Within revPBE, Zn2In2S5 (R3m) is found to have a formation energy from the elements of -0.56 eV atom⁻¹.
Cl<sub>4</sub>CuLiRb<sub>2</sub> (Fddd) was studied in r2SCAN+rVV10 shifted to the HSE06 gap, where its long-wavelength refractive index equals 1.65, its optical dielectric constant equals 2.71, its refractive index at 589 nm equals 1.67, its zero-frequency electronic birefringence Δn(0) equals 0.017, its birefringence Δn at 589 nm equals 0.018 and its Abbe number (ν<sub>d</sub>) equals 46.
Al<sub>3</sub>Si (Pm-3m) was studied in r²SCAN, where its electric field gradient V<sub>zz</sub> at Al equals -0.77 ×10²¹ V/m², its η<sub>Q</sub>(Al) equals 0.00, its magnitude of the Al quadrupole coupling constant equals 2.74 MHz, its highest-frequency Al NQR line equals 0.821 MHz and its electric field gradient V<sub>zz</sub> at Si equals 0.00 ×10²¹ V/m².
AsFe<sub>2</sub>PSr (I4mm) was studied in r²SCAN, where its magnetization M equals 0.00 μB per atom.
AuGaSn<sub>2</sub> (R3m) was studied in r²SCAN, where its calculated E<sub>gap</sub> equals 0.00 eV.
Within r²SCAN, a neutral As vacancy in IrAs3 (Im-3) (As-rich) is found to have an unrelaxed E<sub>form</sub> of 3.82 eV and a ΔM<sub>tot</sub> of 1 μ_B.
MnZn<sub>2</sub> (I4/mmm) was studied in r²SCAN, where its formation energy from the elements equals -0.08 eV atom⁻¹.
Within r²SCAN, F<sub>6</sub>LiNaRe (P-31c) is found to have a hull distance of 11 meV atom⁻¹, an E<sub>coh</sub> per atom of 4.44 eV atom⁻¹, a crystal density of 4.78 g/cm³ and a formation enthalpy with spin-orbit coupling of -2.714 eV atom⁻¹.
Within r²SCAN, NiSb<sub>2</sub>U (P4/nmm) is found to have a reflectance at 450 nm of 47 %, a reflectance at 550 nm of 45 %, a reflectance at 633 nm of 54 % and a reflectance at 650 nm of 55 %.
BiSbSe<sub>2</sub>Te<sub>2</sub> (Cm) was studied in GGA-PBEsol, where its calculated E<sub>gap</sub> equals 0.30 eV.
Within r2SCAN+rVV10, C<sub>10</sub>H<sub>10</sub>Cu<sub>2</sub>O<sub>12</sub> (P2<sub>1</sub>/c) is found to have a calculated E<sub>gap</sub> of 1.51 eV.
Co<sub>3</sub>Ni<sub>2</sub>Pd (P2/m) was studied in r2SCAN+rVV10, where its volume per atom equals 11.4 Å3/atom.